First-principles data

When ordered CuIn0.5Ga0.5SeS in Fmm2 (uniaxial strain ε = -0.75% along [010]) is calculated with DFT (r2SCAN), the lowest ω_opt(Γ) (< 0 if imaginary) is 61.74 1/cm.

When ZnMnAl4Se8 in P-4 is calculated with r2SCAN+rVV10, the modulus of rigidity (G) is 25 GPa and the E-modulus is 63 GPa.

When ClCrO3Rb in P21/c is calculated with DFT (r2SCAN), the electron band mass is 11.00 mₑ.

When Ru2Y in Fd-3m is calculated with DFT (r2SCAN), the plasma energy is 3.96 eV, the root-mean-square Fermi velocity is 3.61 ×10⁵ m/s, the electrical resistivity times electron MFP is 12.7 ×10⁻¹⁶ Ω m² and the charge-current spin polarization P_j is -26 %.

We ran r2SCAN with HSE06 band edges on Ga vacancy in GaAl2P3 in Cc (remark: further charges may be stable) and found that its triple acceptor level (2-/3-) above E_v is 1.77 eV and its triple acceptor level (2-/3-) below E_c is 0.52 eV.

When V5NiRh4 in Pmmm is calculated with DFT (r2SCAN), the mass per unit volume is 9.13 g/cc.

When the (100) tetragonal AuBr3Cs perovskite surface (3.8 Å thick) is calculated with WC, the surface IP is 5.49 eV.

When Fd-3m MgAl2O4(100) on Amm2 BaTiO3(100) is calculated with r2SCAN+rVV10 with HSE06 band edges, the ΔE_v (MgAl2O4 relative to BaTiO3) is -1.67 eV and the ΔE_c (MgAl2O4 relative to BaTiO3) is 2.08 eV.